Simulation summary

According to r2SCAN meta-GGA, the 193Ir Mössbauer resonance in intermetallic Sr2Ir3PdGa4 (space group No. 115) has an average Mössbauer isomer shift (IS) referenced to iridium metal of 0.71 mm/s.
At the r2SCAN meta-GGA level, the 193Ir Mössbauer spectrum of Ir6Zn5Ge (space group Cmmm) shows an average Mössbauer isomer shift (IS) referenced to iridium metal of -1.24 mm/s.
At the r2SCAN meta-GGA level, the 193Ir Mössbauer resonance in yttrium nickel iridium germanide (Y2NiIr4Ge3) (space group No. 115) shows an average Mössbauer isomer shift (IS) referenced to iridium metal of 0.24 mm/s.
According to r2SCAN meta-GGA, the 193Ir Mössbauer spectrum of Y3Mg2Ir3Zn (space group Amm2) has an average Mössbauer isomer shift (IS) referenced to iridium metal of 2.01 mm/s.
According to r2SCAN meta-GGA, the 193Ir Mössbauer resonance in intermetallic CoIr3 (space group No. 12) has an average Mössbauer isomer shift (IS) referenced to iridium metal of 0.40 mm/s.